DFT-r2SCAN run on orthorhombic CaCu6Al6 (No. 71) finished: Bader partial charge averaged over Ca sites = 1.28 e, Bader partial charge averaged over Cu sites = -1.04 e, Bader partial charge averaged over Al sites = 0.83 e
DFT-r2SCAN run on monoclinic Na3Y2AcS6 (No. 12) finished: Bader partial charge averaged over Na sites = 0.87 e, Bader partial charge averaged over Y sites = 2.04 e, Bader partial charge averaged over Ac sites = 2.05 e, Bader partial charge averaged over S sites = -1.46 e
r2SCAN+rVV10 run on orthorhombic RbZnPuTe3 (No. 63) finished: Bader partial charge averaged over Rb sites = 0.80 e, Bader partial charge averaged over Zn sites = 0.52 e, Bader partial charge averaged over Pu sites = 1.59 e, Bader partial charge averaged over Te sites = -0.97 e
r2SCAN+rVV10 run on orthorhombic Rb2AgCuCl4 (No. 70) finished: Bader partial charge averaged over Rb sites = 0.87 e, Bader partial charge averaged over Ag sites = 0.47 e, Bader partial charge averaged over Cu sites = 0.60 e, Bader partial charge averaged over Cl sites = -0.70 e
DFT-r2SCAN run on monoclinic bismuth zirconate (Bi2Zr2O7) (No. 4) finished: Bader partial charge averaged over Bi sites = 1.96 e, Bader partial charge averaged over Zr sites = 2.67 e, Bader partial charge averaged over O sites = -1.32 e
r2SCAN+rVV10 run on monoclinic Na2MgHfTe4 (No. 10) finished: Bader partial charge averaged over Na sites = 0.85 e, Bader partial charge averaged over Mg sites = 1.65 e, Bader partial charge averaged over Hf sites = 1.91 e, Bader partial charge averaged over Te sites = -1.31 e
r2SCAN+U run on triclinic CuFeP2O7 (No. 1) finished: Bader partial charge averaged over Cu sites = 1.21 e, Bader partial charge averaged over Fe sites = 1.70 e, Bader partial charge averaged over P sites = 3.90 e, Bader partial charge averaged over O sites = -1.53 e
DFT-r2SCAN run on Ba2Au3Zn6 (P-62m) finished: Bader partial charge averaged over Ba sites = 1.29 e, Bader partial charge averaged over Au sites = -1.06 e, Bader partial charge averaged over Zn sites = 0.10 e
DFT-r2SCAN run on Na4NpTa3N8 (R-3m) finished: Bader partial charge averaged over Na sites = 0.85 e, Bader partial charge averaged over Np sites = 2.21 e, Bader partial charge averaged over Ta sites = 2.57 e, Bader partial charge averaged over N sites = -1.66 e
r2SCAN+rVV10 run on triclinic Li2PbThBr8 (No. 2) finished: Bader partial charge averaged over Li sites = 0.90 e, Bader partial charge averaged over Pb sites = 1.22 e, Bader partial charge averaged over Th sites = 2.46 e, Bader partial charge averaged over Br sites = -0.68 e
DFT-r2SCAN run on Zr3Zn4Ga2 (C2/m) finished: Bader partial charge averaged over Zr sites = 1.36 e, Bader partial charge averaged over Zn sites = -0.59 e, Bader partial charge averaged over Ga sites = -0.85 e
DFT-r2SCAN run on tetragonal Ti2TaCu (No. 123) finished: Bader partial charge averaged over Ti sites = 1.07 e, Bader partial charge averaged over Ta sites = -0.94 e, Bader partial charge averaged over Cu sites = -1.19 e
DFT-r2SCAN run on monoclinic Y2CrNiSi2C (No. 8) finished: Bader partial charge averaged over Y sites = 1.72 e, Bader partial charge averaged over Cr sites = 0.57 e, Bader partial charge averaged over Ni sites = -0.41 e, Bader partial charge averaged over Si sites = -1.00 e, Bader partial charge averaged over C sites = -1.59 e
DFT-r2SCAN run on orthorhombic Ce2US6 (No. 71) finished: Bader partial charge averaged over Ce sites = 1.99 e, Bader partial charge averaged over U sites = 2.18 e, Bader partial charge averaged over S sites = -1.03 e
r2SCAN+rVV10 run on triclinic C9H3F5O2 (No. 2) finished: Bader partial charge averaged over C sites = 0.54 e, Bader partial charge averaged over H sites = 0.30 e, Bader partial charge averaged over O sites = -1.23 e, Bader partial charge averaged over F sites = -0.67 e
DFT-r2SCAN run on orthorhombic Ca3Rh (No. 62) finished: Bader partial charge averaged over Ca sites = 1.10 e, Bader partial charge averaged over Rh sites = -3.31 e
r2SCAN+rVV10 run on CsCuPuSe3 (Cmcm) finished: Bader partial charge averaged over Cs sites = 0.80 e, Bader partial charge averaged over Cu sites = 0.37 e, Bader partial charge averaged over Pu sites = 1.78 e, Bader partial charge averaged over Se sites = -0.98 e
DFT-r2SCAN run on cubic zirconium trialuminide finished: Bader partial charge averaged over Zr sites = 0.80 e, Bader partial charge averaged over Al sites = -0.27 e
r2SCAN+rVV10 run on trigonal LiSrBiCl6 (No. 163) finished: Bader partial charge averaged over Li sites = 0.93 e, Bader partial charge averaged over Sr sites = 1.63 e, Bader partial charge averaged over Bi sites = 1.75 e, Bader partial charge averaged over Cl sites = -0.72 e
DFT-r2SCAN run on LiTmSn (P63mc) finished: Bader partial charge averaged over Li sites = 0.84 e, Bader partial charge averaged over Tm sites = 1.46 e, Bader partial charge averaged over Sn sites = -2.30 e
DFT-r2SCAN run on monoclinic K4LiReO6 (No. 12) finished: Bader partial charge averaged over K sites = 0.83 e, Bader partial charge averaged over Li sites = 0.91 e, Bader partial charge averaged over Re sites = 3.10 e, Bader partial charge averaged over O sites = -1.22 e
DFT-r2SCAN run on orthorhombic AgAuP4 (No. 65) finished: Bader partial charge averaged over Ag sites = 0.24 e, Bader partial charge averaged over Au sites = -0.07 e, Bader partial charge averaged over P sites = -0.04 e
r2SCAN+U run on Na2FeH2F8 (C2/m) finished: Bader partial charge averaged over Na sites = 0.92 e, Bader partial charge averaged over Fe sites = 2.25 e, Bader partial charge averaged over H sites = 0.75 e, Bader partial charge averaged over F sites = -0.70 e
DFT-r2SCAN run on orthorhombic Ti4Mn3Ir (No. 47) finished: Bader partial charge averaged over Ti sites = 1.25 e, Bader partial charge averaged over Mn sites = -0.99 e, Bader partial charge averaged over Ir sites = -2.03 e
DFT-r2SCAN run on tetragonal NiPdCu4 (No. 123) finished: Bader partial charge averaged over Ni sites = -0.05 e, Bader partial charge averaged over Pd sites = -0.29 e, Bader partial charge averaged over Cu sites = 0.08 e
DFT-r2SCAN run on tetragonal Sc3Ag2Au (No. 123) finished: Bader partial charge averaged over Sc sites = 1.59 e, Bader partial charge averaged over Ag sites = -1.49 e, Bader partial charge averaged over Au sites = -1.79 e
DFT-r2SCAN run on SrAuIn6 (P4/mmm) finished: Bader partial charge averaged over Sr sites = 1.41 e, Bader partial charge averaged over Au sites = -1.07 e, Bader partial charge averaged over In sites = -0.06 e
r2SCAN+rVV10 run on C19H11BrN2O3 (P-1) finished: Bader partial charge averaged over C sites = 0.24 e, Bader partial charge averaged over H sites = 0.16 e, Bader partial charge averaged over O sites = -1.20 e, Bader partial charge averaged over N sites = -1.34 e, Bader partial charge averaged over Br sites = -0.11 e
DFT-r2SCAN run on monoclinic Hf6C3O2N (No. 12) finished: Bader partial charge averaged over Hf sites = 1.98 e, Bader partial charge averaged over C sites = -2.28 e, Bader partial charge averaged over O sites = -1.52 e, Bader partial charge averaged over N sites = -1.99 e
r2SCAN+rVV10 run on monoclinic Y5Se7 (No. 12) finished: Bader partial charge averaged over Y sites = 1.92 e, Bader partial charge averaged over Se sites = -1.37 e
DFT-r2SCAN run on trigonal BiScOsO6 (No. 163) finished: Bader partial charge averaged over Bi sites = 2.12 e, Bader partial charge averaged over Sc sites = 2.11 e, Bader partial charge averaged over Os sites = 2.52 e, Bader partial charge averaged over O sites = -1.12 e
DFT-r2SCAN run on orthorhombic Li3Au5 (No. 65) finished: Bader partial charge averaged over Li sites = 0.87 e, Bader partial charge averaged over Au sites = -0.52 e